Calculated properties

According to WC, monoclinic InAlZnO4 (Cm) has a unit cell volume of 158.8 Å³ and a number of atoms in the cell of 14. At the r²SCAN level, TaNb14Zn (P4/mmm) shows a unit cell volume of 285.4 Å³, a number of formula units Z of 1 and a volume per atom of 17.84 Å³. According to r2SCAN+rVV10, BiSnTe2 (R-3m) has a unit cell volume (hexagonal axes, Z = 3) of 384.1 Å³ and a volume per atom of 32.01 Å³. At the PET-OMat-S (machine-learned potential) level, rhombohedral In2GaAlP4 (R3m) shows a unit cell volume (hexagonal axes) of 565.6 Å³ and a number of formula units Z of 3. According to rSCAN, TiTaWAl (F-43m) has a unit cell volume (16 atoms) of 261.6 Å³. According to HSE, cubic YNbO4 (F-43m) has a unit cell volume of 761.4 Å³, a number of formula units Z of 4 and a volume per atom of 31.72 Å³. At the r²SCAN level, rhombohedral Sc6ZrN7 (R-3) shows a unit cell volume (hexagonal axes) of 480.9 Å³ and a number of atoms in the cell of 42. At the r2SCAN+SOC level, orthorhombic WRu6Al5 (Cmmm) shows a unit cell volume (Z = 2) of 324.9 Å³ and a volume per atom of 13.54 Å³. According to MACE-MPA-0 (machine-learned potential), tetragonal Pt7Co (I4/mmm) (remark: not the ground state) has a unit cell volume (Z = 2) of 243.9 Å³ and a volume per atom of 15.25 Å³. At the r²SCAN level, rhombohedral ScZrN2 (R-3m) shows a unit cell volume (hexagonal axes, 12 atoms) of 140.5 Å³. At the r2SCAN+D3(BJ) level, In3P2As (Imm2) shows a unit cell volume of 314.5 Å³ and a number of formula units Z of 2. According to TPSS, B2 NiAl (Pm-3m) has a unit cell volume (Z = 1) of 23.64 Å³.